Simulation summary

- Sn<sub>3</sub>Bi<sub>2</sub>Te<sub>2</sub>S<sub>4</sub> (No. 166): r2SCAN + SOC (remark: The undoped crystal's own electrons and holes change the coefficient by 10 μV/K or more up to 10¹⁹ per cm³ at 300 K, up to 10²⁰ at 600 K and up to 10²⁰ at 900 K, and the second set's often at heavier doping and lower temperature too. Those values hang on the gap, and on giving electrons and holes the same relaxation time. r2SCAN usually makes a gap too narrow. HSE06 gives these bands a gap of 0.12 eV) S (undoped, 300 K) 57 μV K⁻¹, S (undoped, 600 K) 47 μV K⁻¹, S (undoped, 900 K) 31 μV K⁻¹
- TbTlSe<sub>2</sub> (No. 166): r2SCAN + SOC undoped a-axis Seebeck coefficient at 900 K 116 μV K⁻¹, intrinsic Seebeck coefficient along the c axis at 900 K 704 μV K⁻¹
- Al<sub>4</sub>CdSb<sub>4</sub>S (No. 160): HSE06 + SOC undoped a-axis Seebeck coefficient at 900 K -47 μV K⁻¹, intrinsic Seebeck coefficient along the c axis at 600 K -1065 μV K⁻¹, intrinsic Seebeck coefficient along the c axis at 900 K -729 μV K⁻¹
- Al<sub>2</sub>BaAs<sub>2</sub> (No. 14): r2SCAN + SOC (remark: The undoped crystal's own electrons and holes change the coefficient by 10 μV/K or more up to 10¹⁸ per cm³ at 900 K, and the second set's often at heavier doping and lower temperature too. Those values hang on the gap, and on giving electrons and holes the same relaxation time. r2SCAN usually makes a gap too narrow. HSE06 gives these bands a gap of 1.51 eV) Seebeck coefficient S of the undoped material in its most conductive direction at 600 K -324 μV K⁻¹, Seebeck coefficient S of the undoped material in its most conductive direction at 900 K -221 μV K⁻¹, intrinsic Seebeck coefficient along the second most conductive axis at 600 K -187 μV K⁻¹, intrinsic Seebeck coefficient along the second most conductive axis at 900 K -149 μV K⁻¹, intrinsic Seebeck coefficient along the least conductive principal axis at 600 K -124 μV K⁻¹, intrinsic Seebeck coefficient along the least conductive principal axis at 900 K -109 μV K⁻¹
- Ir<sub>2</sub>BaB<sub>2</sub> (No. 139): r2SCAN + SOC (remark: The undoped crystal's own electrons and holes change the coefficient by 10 μV/K or more up to 10²¹ per cm³ at 300 K, up to 10²¹ at 600 K and up to 10²¹ at 900 K, and the second set's often at heavier doping and lower temperature too. Those values hang on the overlap, and on giving electrons and holes the same relaxation time. r2SCAN can close a real gap. HSE06 gives these bands no gap) S (undoped, 300 K) 5 μV K⁻¹, S (undoped, 600 K) 10 μV K⁻¹, S (undoped, 900 K) 10 μV K⁻¹
- HfGeTe<sub>4</sub> (No. 36): r2SCAN + SOC (remark: The undoped crystal's own electrons and holes change the coefficient by 10 μV/K or more up to 10¹⁸ per cm³ at 600 K and up to 10¹⁹ at 900 K, and the second set's often at heavier doping and lower temperature too. Those values hang on the gap, and on giving electrons and holes the same relaxation time. r2SCAN usually makes a gap too narrow. HSE06 gives these bands a gap of 0.64 eV) intrinsic Seebeck coefficient along the c axis at 300 K 204 μV K⁻¹, intrinsic Seebeck coefficient along the c axis at 600 K 97 μV K⁻¹
- Sc<sub>2</sub>Ba<sub>3</sub>S<sub>6</sub> (No. 139): HSE06 + SOC undoped a-axis Seebeck coefficient at 900 K 195 μV K⁻¹
- In6Se7 (P21/m): HSE06 + SOC intrinsic Seebeck coefficient along the least conductive principal axis at 300 K -168 μV K⁻¹, intrinsic Seebeck coefficient along the least conductive principal axis at 600 K -176 μV K⁻¹, intrinsic Seebeck coefficient along the least conductive principal axis at 900 K -214 μV K⁻¹
- AgZn2InTe4 (I-42m): r2SCAN + SOC (remark: The undoped crystal's own electrons and holes change the coefficient by 10 μV/K or more up to 10¹⁸ per cm³ at 900 K, and the second set's often at heavier doping and lower temperature too. Those values hang on the gap, and on giving electrons and holes the same relaxation time. r2SCAN usually makes a gap too narrow. HSE06 gives these bands a gap of 1.28 eV) undoped a-axis Seebeck coefficient at 600 K -502 μV K⁻¹, undoped a-axis Seebeck coefficient at 900 K -328 μV K⁻¹, intrinsic Seebeck coefficient along the c axis at 600 K -490 μV K⁻¹, intrinsic Seebeck coefficient along the c axis at 900 K -309 μV K⁻¹
- tin monosulfide (No. 63): r2SCAN + SOC (remark: The undoped crystal's own electrons and holes change the coefficient by 10 μV/K or more up to 10¹⁹ per cm³ at 900 K, and the second set's often at heavier doping and lower temperature too. Those values hang on the gap, and on giving electrons and holes the same relaxation time. r2SCAN usually makes a gap too narrow. HSE06 gives these bands a gap of 1.31 eV) undoped a-axis Seebeck coefficient at 600 K -725 μV K⁻¹, undoped a-axis Seebeck coefficient at 900 K -506 μV K⁻¹, Seebeck coefficient S<sub>b</sub> of the undoped material at 600 K -302 μV K⁻¹, Seebeck coefficient S<sub>b</sub> of the undoped material at 900 K -198 μV K⁻¹, intrinsic Seebeck coefficient along the c axis at 600 K -103 μV K⁻¹, intrinsic Seebeck coefficient along the c axis at 900 K -61 μV K⁻¹
- strontium nickelate (No. 186): r2SCAN+U + SOC S (undoped, 900 K) 145 μV K⁻¹
- CrSr<sub>3</sub>N<sub>3</sub> (No. 176): r2SCAN + SOC (remark: The undoped crystal's own electrons and holes change the coefficient by 10 μV/K or more up to 10²⁰ per cm³ at 300 K, up to 10²¹ at 600 K and up to 10²¹ at 900 K, and the second set's often at heavier doping and lower temperature too. Those values, of which some even have their sign reversed, hang on the overlap, and on giving electrons and holes the same relaxation time. r2SCAN can close a real gap. HSE06 gives these bands no gap) undoped a-axis Seebeck coefficient at 300 K -14 μV K⁻¹, undoped a-axis Seebeck coefficient at 600 K -25 μV K⁻¹, undoped a-axis Seebeck coefficient at 900 K -33 μV K⁻¹, intrinsic Seebeck coefficient along the c axis at 300 K -4 μV K⁻¹, intrinsic Seebeck coefficient along the c axis at 600 K -4 μV K⁻¹, intrinsic Seebeck coefficient along the c axis at 900 K -4 μV K⁻¹
- ordered GaSb<sub>0.75</sub>As<sub>0.25</sub> (No. 121): HSE06 + SOC S (undoped, 600 K) -325 μV K⁻¹, S (undoped, 900 K) -226 μV K⁻¹
- Cu<sub>3</sub>AsSeS<sub>3</sub> (No. 8): HSE06 + SOC Seebeck coefficient S of the undoped material in its most conductive direction at 300 K 274 μV K⁻¹, Seebeck coefficient S of the undoped material in its most conductive direction at 600 K 108 μV K⁻¹, Seebeck coefficient S of the undoped material in its most conductive direction at 900 K 73 μV K⁻¹, intrinsic Seebeck coefficient along the second most conductive axis at 300 K -321 μV K⁻¹, intrinsic Seebeck coefficient along the second most conductive axis at 600 K -183 μV K⁻¹, intrinsic Seebeck coefficient along the second most conductive axis at 900 K -100 μV K⁻¹
- Rh<sub>2</sub>NbYSb<sub>2</sub> (No. 31): HSE06 + SOC S (undoped, 600 K) 82 μV K⁻¹, S (undoped, 900 K) 33 μV K⁻¹
- Ga<sub>4</sub>HgSb<sub>4</sub>Te (No. 160): r2SCAN + SOC (remark: The undoped crystal's own electrons and holes change the coefficient by 10 μV/K or more up to 10¹⁸ per cm³ at 300 K, up to 10¹⁹ at 600 K and up to 10¹⁹ at 900 K, and the second set's often at heavier doping and lower temperature too. Those values, of which some even have their sign reversed, hang on the gap, and on giving electrons and holes the same relaxation time. r2SCAN can close a real gap. HSE06 gives these bands a gap of 0.34 eV) undoped a-axis Seebeck coefficient at 600 K -103 μV K⁻¹, undoped a-axis Seebeck coefficient at 900 K -151 μV K⁻¹, intrinsic Seebeck coefficient along the c axis at 900 K -207 μV K⁻¹